First-principles data

Formula  Space group  Method  Result
Fe-Pd compound FePd$_{2}$  P-3m1  r2SCAN meta-GGA  Drude plasma frequency 6.65 eV; RMS Fermi velocity 6.16 ×10⁵ m/s; figure of merit ρ$_{0λ}$ 8.15 ×10⁻¹⁶ Ω m²; ω$_{p}$,min 5.34 eV; ω$_{p}$,max 7.21 eV; ρλ product along the best axis 6.80 ×10⁻¹⁶ Ω m²
D019 AlZr$_{3}$  -  r2SCAN meta-GGA  Drude plasma frequency 2.56 eV; RMS Fermi velocity 2.83 ×10⁵ m/s; figure of merit ρ$_{0λ}$ 26.1 ×10⁻¹⁶ Ω m²; ω$_{p}$,min 2.09 eV; ω$_{p}$,max 3.30 eV; ρλ product along the best axis 19.7 ×10⁻¹⁶ Ω m²
AsCo$_{2}$LaN  Cmcm  r2SCAN meta-GGA  Drude plasma frequency 2.31 eV; RMS Fermi velocity 2.37 ×10⁵ m/s; figure of merit ρ$_{0λ}$ 23.5 ×10⁻¹⁶ Ω m²; ω$_{p}$,min 1.78 eV; ω$_{p}$,max 3.09 eV; ρλ product along the best axis 14.2 ×10⁻¹⁶ Ω m²
Am-Pd-Au compound AmPd$_{2}$Au$_{3}$  P6/mmm  r2SCAN meta-GGA  Drude plasma frequency 3.52 eV; RMS Fermi velocity 3.54 ×10⁵ m/s; figure of merit ρ$_{0λ}$ 17.9 ×10⁻¹⁶ Ω m²; ω$_{p}$,min 3.01 eV; ω$_{p}$,max 3.75 eV; ρλ product along the best axis 15.7 ×10⁻¹⁶ Ω m²
Sc-Co-Ni compound Sc$_{2}$CoNi$_{2}$  Immm  r2SCAN meta-GGA  Drude plasma frequency 2.37 eV; RMS Fermi velocity 2.38 ×10⁵ m/s; figure of merit ρ$_{0λ}$ 23.4 ×10⁻¹⁶ Ω m²; ω$_{p}$,min 1.59 eV; ω$_{p}$,max 3.30 eV; ρλ product along the best axis 13.8 ×10⁻¹⁶ Ω m²
SrRuIrSn2  P4/nmm  r2SCAN meta-GGA  Drude plasma frequency 3.77 eV; RMS Fermi velocity 4.38 ×10⁵ m/s; figure of merit ρ$_{0λ}$ 16.7 ×10⁻¹⁶ Ω m²; ω$_{p}$,min 2.40 eV; ω$_{p}$,max 4.29 eV; ρλ product along the best axis 13.1 ×10⁻¹⁶ Ω m²
bcc arsenic  -  r2SCAN meta-GGA  Drude plasma frequency 13.15 eV; RMS Fermi velocity 15.5 ×10⁵ m/s; figure of merit ρ$_{0λ}$ 4.45 ×10⁻¹⁶ Ω m²
Y-Mg-Fe compound YMgFe  C2/m  r2SCAN meta-GGA  Drude plasma frequency 3.18 eV; RMS Fermi velocity 3.55 ×10⁵ m/s; figure of merit ρ$_{0λ}$ 19.8 ×10⁻¹⁶ Ω m²; ω$_{p}$,min 2.79 eV; ω$_{p}$,max 3.70 eV; ρλ product along the best axis 15.4 ×10⁻¹⁶ Ω m²
Ni-Rh-Ir compound Ni$_{4}$Rh$_{3}$Ir$_{2}$  C2/m  r2SCAN meta-GGA  Drude plasma frequency 5.14 eV; RMS Fermi velocity 3.34 ×10⁵ m/s; figure of merit ρ$_{0λ}$ 7.19 ×10⁻¹⁶ Ω m²; ω$_{p}$,min 4.36 eV; ω$_{p}$,max 6.25 eV; ρλ product along the best axis 5.03 ×10⁻¹⁶ Ω m²
lithium palladium thallium germanide (Li$_{4}$Pd$_{2}$TlGe)  P-4m2  r2SCAN meta-GGA  Drude plasma frequency 5.95 eV; RMS Fermi velocity 7.67 ×10⁵ m/s; figure of merit ρ$_{0λ}$ 11.0 ×10⁻¹⁶ Ω m²; ω$_{p}$,min 5.46 eV; ω$_{p}$,max 6.18 eV; ρλ product along the best axis 10.1 ×10⁻¹⁶ Ω m²
iridium gold boride (Ir$_{2}$AuB$_{2}$)  I4/mmm  r2SCAN meta-GGA  Drude plasma frequency 4.93 eV; RMS Fermi velocity 6.68 ×10⁵ m/s; figure of merit ρ$_{0λ}$ 14.4 ×10⁻¹⁶ Ω m²; ω$_{p}$,min 1.40 eV; ω$_{p}$,max 5.96 eV; ρλ product along the best axis 9.88 ×10⁻¹⁶ Ω m²
InPt$_{2}$RhSn$_{2}$Y$_{3}$  Amm2  r2SCAN meta-GGA  Drude plasma frequency 3.80 eV; RMS Fermi velocity 5.31 ×10⁵ m/s; figure of merit ρ$_{0λ}$ 18.7 ×10⁻¹⁶ Ω m²; ω$_{p}$,min 2.75 eV; ω$_{p}$,max 5.05 eV; ρλ product along the best axis 10.8 ×10⁻¹⁶ Ω m²
Sc2GaSn  P21/m  r2SCAN meta-GGA  Drude plasma frequency 3.48 eV; RMS Fermi velocity 3.89 ×10⁵ m/s; figure of merit ρ$_{0λ}$ 16.5 ×10⁻¹⁶ Ω m²; ω$_{p}$,min 2.34 eV; ω$_{p}$,max 4.70 eV; ρλ product along the best axis 9.04 ×10⁻¹⁶ Ω m²
gold fluoride (Au$_{2}$F)  C2  r2SCAN meta-GGA  Drude plasma frequency 5.21 eV; RMS Fermi velocity 7.86 ×10⁵ m/s; figure of merit ρ$_{0λ}$ 17.3 ×10⁻¹⁶ Ω m²; ω$_{p}$,min 2.53 eV; ω$_{p}$,max 6.32 eV; ρλ product along the best axis 12.3 ×10⁻¹⁶ Ω m²
TiPd6Cu  P4/mmm  r2SCAN meta-GGA  Drude plasma frequency 4.16 eV; RMS Fermi velocity 3.56 ×10⁵ m/s; figure of merit ρ$_{0λ}$ 11.4 ×10⁻¹⁶ Ω m²; ω$_{p}$,min 4.10 eV; ω$_{p}$,max 4.18 eV; ρλ product along the best axis 11.3 ×10⁻¹⁶ Ω m²
Ba-Ca-Rh compound Ba$_{2}$Ca$_{3}$Rh$_{2}$  C2/m  r2SCAN meta-GGA  Drude plasma frequency 2.47 eV; RMS Fermi velocity 3.65 ×10⁵ m/s; figure of merit ρ$_{0λ}$ 31.9 ×10⁻¹⁶ Ω m²; ω$_{p}$,min 1.94 eV; ω$_{p}$,max 2.73 eV; ρλ product along the best axis 26.8 ×10⁻¹⁶ Ω m²
Ta6FeGa2  P-62m  r2SCAN meta-GGA  Drude plasma frequency 3.72 eV; RMS Fermi velocity 4.39 ×10⁵ m/s; figure of merit ρ$_{0λ}$ 16.3 ×10⁻¹⁶ Ω m²; ω$_{p}$,min 1.99 eV; ω$_{p}$,max 5.80 eV; ρλ product along the best axis 6.79 ×10⁻¹⁶ Ω m²
cobalt tantalum telluride (Co$_{2}$TaTe$_{6}$)  C2/m  r²SCAN+rVV10  Drude plasma frequency 1.58 eV; RMS Fermi velocity 3.34 ×10⁵ m/s; figure of merit ρ$_{0λ}$ 69.7 ×10⁻¹⁶ Ω m²; ω$_{p}$,min 1.01 eV; ω$_{p}$,max 2.16 eV; ρλ product along the best axis 39.0 ×10⁻¹⁶ Ω m²
gallium tantalum niobium sulfide (Ga$_{2}$TaNb$_{2}$S$_{6}$)  R32  r²SCAN+rVV10  Drude plasma frequency 2.24 eV; RMS Fermi velocity 3.99 ×10⁵ m/s; figure of merit ρ$_{0λ}$ 40.4 ×10⁻¹⁶ Ω m²; ω$_{p}$,min 0.41 eV; ω$_{p}$,max 2.73 eV; ρλ product along the best axis 27.3 ×10⁻¹⁶ Ω m²
Hf-Ni-Au-Al compound Hf$_{3}$NiAu$_{2}$Al$_{3}$  P-62m  r2SCAN meta-GGA  Drude plasma frequency 2.62 eV; RMS Fermi velocity 3.70 ×10⁵ m/s; figure of merit ρ$_{0λ}$ 28.4 ×10⁻¹⁶ Ω m²; ω$_{p}$,min 1.99 eV; ω$_{p}$,max 3.57 eV; ρλ product along the best axis 16.2 ×10⁻¹⁶ Ω m²
scandium cobalt arsenide (ScCo$_{6}$As$_{4}$)  P-6m2  r2SCAN meta-GGA  Drude plasma frequency 1.33 eV; RMS Fermi velocity 1.47 ×10⁵ m/s; figure of merit ρ$_{0λ}$ 45.7 ×10⁻¹⁶ Ω m²; ω$_{p}$,min 0.81 eV; ω$_{p}$,max 2.00 eV; ρλ product along the best axis 21.6 ×10⁻¹⁶ Ω m²
Ca5Ir3O12  P-62m  r2SCAN meta-GGA  Drude plasma frequency 0.97 eV; RMS Fermi velocity 1.84 ×10⁵ m/s; figure of merit ρ$_{0λ}$ 97.7 ×10⁻¹⁶ Ω m²; ω$_{p}$,min 0.05 eV; ω$_{p}$,max 1.68 eV; ρλ product along the best axis 32.7 ×10⁻¹⁶ Ω m²
Ti-Au-Ga compound Ti$_{2}$AuGa$_{2}$  P4/mbm  r2SCAN meta-GGA  Drude plasma frequency 2.27 eV; RMS Fermi velocity 2.95 ×10⁵ m/s; figure of merit ρ$_{0λ}$ 29.1 ×10⁻¹⁶ Ω m²; ω$_{p}$,min 1.72 eV; ω$_{p}$,max 3.10 eV; ρλ product along the best axis 15.9 ×10⁻¹⁶ Ω m²
Y-Zr-Ir compound Y$_{2}$ZrIr$_{3}$  P6$_{3}$/mmc  r2SCAN meta-GGA  Drude plasma frequency 2.87 eV; RMS Fermi velocity 3.48 ×10⁵ m/s; figure of merit ρ$_{0λ}$ 24.1 ×10⁻¹⁶ Ω m²; ω$_{p}$,min 2.15 eV; ω$_{p}$,max 3.93 eV; ρλ product along the best axis 16.7 ×10⁻¹⁶ Ω m²
Y-Ni-Ru compound Y$_{2}$NiRu  Amm2  r2SCAN meta-GGA  Drude plasma frequency 2.34 eV; RMS Fermi velocity 2.66 ×10⁵ m/s; figure of merit ρ$_{0λ}$ 26.8 ×10⁻¹⁶ Ω m²; ω$_{p}$,min 2.09 eV; ω$_{p}$,max 2.49 eV; ρλ product along the best axis 22.2 ×10⁻¹⁶ Ω m²
lanthanum copper aluminum silicide (LaCu$_{2}$AlSi)  P4/nmm  r2SCAN meta-GGA  Drude plasma frequency 4.88 eV; RMS Fermi velocity 6.11 ×10⁵ m/s; figure of merit ρ$_{0λ}$ 14.2 ×10⁻¹⁶ Ω m²; ω$_{p}$,min 4.47 eV; ω$_{p}$,max 5.08 eV; ρλ product along the best axis 13.1 ×10⁻¹⁶ Ω m²
Zr-Ag-Zn compound ZrAg$_{2}$Zn  F-43m  r2SCAN meta-GGA  Drude plasma frequency 3.93 eV; RMS Fermi velocity 5.17 ×10⁵ m/s; figure of merit ρ$_{0λ}$ 17.3 ×10⁻¹⁶ Ω m²
LaAuGa3  I4mm  r2SCAN meta-GGA  Drude plasma frequency 4.24 eV; RMS Fermi velocity 7.48 ×10⁵ m/s; figure of merit ρ$_{0λ}$ 21.7 ×10⁻¹⁶ Ω m²; ω$_{p}$,min 4.02 eV; ω$_{p}$,max 4.35 eV; ρλ product along the best axis 20.7 ×10⁻¹⁶ Ω m²
potassium protactinium telluride (KPaTe$_{2}$)  R-3m  r²SCAN+rVV10  Drude plasma frequency 1.24 eV; RMS Fermi velocity 2.35 ×10⁵ m/s; figure of merit ρ$_{0λ}$ 77.2 ×10⁻¹⁶ Ω m²; ω$_{p}$,min 0.15 eV; ω$_{p}$,max 1.51 eV; ρλ product along the best axis 51.8 ×10⁻¹⁶ Ω m²
Mg4HfPd15  P4/mmm  r2SCAN meta-GGA  Drude plasma frequency 4.39 eV; RMS Fermi velocity 3.81 ×10⁵ m/s; figure of merit ρ$_{0λ}$ 12.2 ×10⁻¹⁶ Ω m²; ω$_{p}$,min 3.80 eV; ω$_{p}$,max 4.66 eV; ρλ product along the best axis 10.8 ×10⁻¹⁶ Ω m²
Hf₄CuSnC₂  P6̄m2  r2SCAN meta-GGA  Drude plasma frequency 3.65 eV; RMS Fermi velocity 3.43 ×10⁵ m/s; figure of merit ρ$_{0λ}$ 14.5 ×10⁻¹⁶ Ω m²; ω$_{p}$,min 2.66 eV; ω$_{p}$,max 4.05 eV; ρλ product along the best axis 12.3 ×10⁻¹⁶ Ω m²
thallium calcium iridium oxide (Tl$_{2}$CaIrO$_{6}$)  P2$_{1}$/c  r2SCAN meta-GGA  Drude plasma frequency 1.67 eV; RMS Fermi velocity 2.70 ×10⁵ m/s; figure of merit ρ$_{0λ}$ 54.1 ×10⁻¹⁶ Ω m²; ω$_{p}$,min 1.42 eV; ω$_{p}$,max 1.81 eV; ρλ product along the best axis 46.0 ×10⁻¹⁶ Ω m²